DFT results

Q: What does r2SCAN meta-GGA give for Ti2GeSi (Amm2)?
A: The unscreened plasma energy ħω_pl is 2.6 eV, the r.m.s. band velocity at the Fermi level is 0.37 ×10⁶ m/s, the density of states at the Fermi level for both spins is 0.28 per eV per atom, the dimensionless electron–phonon coupling (EPC) strength λ is 0.15, the transport EPC parameter is 0.16 and the phonon energy at 50% of the integrated transport EPC strength λ_tr is 27 meV.

Task: estimate the r2SCAN meta-GGA result for ScNiSi3 (Cmmm, No. 65).
Answer: unscreened plasma energy ħω_pl 4.2 eV, r.m.s. band velocity at the Fermi level 0.65 ×10⁶ m/s, ω_log 22 meV, root-mean-square phonon energy ħω_2 weighted by electron–phonon coupling 26 meV, λ⟨(ħω)²⟩ 280 meV² and phonon energy at which the cumulative electron-phonon coupling λ(ω) reaches half its total 21 meV

Task: estimate the r2SCAN meta-GGA result for D024 DyAl3.
Answer: plasma frequency along the a axis 4.3 eV and c-axis plasma frequency 4.9 eV

Q: What does r2SCAN meta-GGA give for Pd3Te2 (R32, No. 155)?
A: The plasma frequency along the a axis is 3.7 eV and the c-axis plasma frequency is 3.8 eV.

Q: What does DFT (PBEsol) give for Mn3Pd5 (Cmmm, No. 65)?
A: The majority-spin plasma energy is 3.2 eV, the density of states at the Fermi energy in the majority spin channel is 0.20 per eV per atom, the majority-spin electron–phonon coupling constant λ is 0.12, the majority-spin transport electron-phonon coupling constant is 0.11, the ħω_p (minority spin) is 2.5 eV and the density of states at the Fermi energy in the minority spin channel is 0.29 per eV per atom.

Q: What does PBEsol with spin–orbit coupling give for CaMg2Au (Cmcm, No. 63)?
A: The unscreened plasma energy ħω_pl is 4.1 eV, the r.m.s. band velocity at the Fermi level is 0.57 ×10⁶ m/s, the ω_log is 14 meV, the root-mean-square phonon energy ħω_2 weighted by electron–phonon coupling is 18 meV, the λ⟨(ħω)²⟩ is 80 meV² and the phonon energy at which the cumulative electron-phonon coupling λ(ω) reaches half its total is 17 meV.

Q: What does r2SCAN meta-GGA give for CaHgSn (P63mc)?
A: The unscreened plasma energy ħω_pl is 1.6 eV, the r.m.s. band velocity at the Fermi level is 0.44 ×10⁶ m/s, the ω_log is 8.9 meV, the root-mean-square phonon energy ħω_2 weighted by electron–phonon coupling is 12 meV, the λ⟨(ħω)²⟩ is 28 meV² and the phonon energy at which the cumulative electron-phonon coupling λ(ω) reaches half its total is 8.6 meV.

Q: What does r2SCAN meta-GGA give for DyRuAsO (P4/nmm, No. 129)?
A: The plasma frequency along the a axis is 3.5 eV and the c-axis plasma frequency is 0.41 eV.

Q: What does r2SCAN meta-GGA give for Nb3Ru4Cu (I4/mmm, No. 139)?
A: The unscreened plasma energy ħω_pl is 2.8 eV, the r.m.s. band velocity at the Fermi level is 0.35 ×10⁶ m/s, the ω_log is 19 meV, the root-mean-square phonon energy ħω_2 weighted by electron–phonon coupling is 21 meV, the λ⟨(ħω)²⟩ is 220 meV² and the phonon energy at which the cumulative electron-phonon coupling λ(ω) reaches half its total is 19 meV.

Q: What does r2SCAN meta-GGA give for Zr2NiP2 (P6_3/mmc, No. 194)?
A: The plasma frequency along the a axis is 2.4 eV and the c-axis plasma frequency is 2.2 eV.

Task: estimate the PBEsol with spin–orbit coupling result for Ir2ZnB2 (I4/mmm, No. 139).
Answer: plasma frequency along the a axis 2.9 eV and c-axis plasma frequency 1.1 eV

Q: What does PBEsol with spin–orbit coupling give for Ir2NbAl (P4/mmm)?
A: The plasma frequency along the a axis is 6.3 eV and the c-axis plasma frequency is 6.4 eV.

Task: estimate the PBEsol with spin–orbit coupling result for BaZnSn (P6_3/mmc, No. 194).
Answer: unscreened plasma energy ħω_pl 1.8 eV, r.m.s. band velocity at the Fermi level 0.41 ×10⁶ m/s, density of states at the Fermi level for both spins 0.21 per eV per atom, dimensionless electron–phonon coupling (EPC) strength λ 0.17, transport EPC parameter 0.20 and phonon energy at 50% of the integrated transport EPC strength λ_tr 10 meV

Q: What does r2SCAN meta-GGA give for Ti2MnRh2CuGa2 (P-4m2, No. 115)?
A: The plasma frequency along the a axis is 3.3 eV and the c-axis plasma frequency is 2.9 eV.

Q: What does PBEsol with spin–orbit coupling give for TaW (Imma)?
A: The plasma frequency along the a axis is 7.2 eV, the ħω_p,b is 6.8 eV and the c-axis plasma frequency is 6.0 eV.

Q: What does r2SCAN meta-GGA give for Ti4NiZn (P4/mmm)?
A: The plasma frequency along the a axis is 3.7 eV and the c-axis plasma frequency is 2.5 eV.

Task: estimate the r2SCAN meta-GGA result for TiNbMo (P3m1).
Answer: plasma frequency along the a axis 4.6 eV and c-axis plasma frequency 6.1 eV

Q: What does r2SCAN meta-GGA give for Zr2InC MAX phase?
A: The plasma frequency along the a axis is 4.5 eV and the c-axis plasma frequency is 1.8 eV.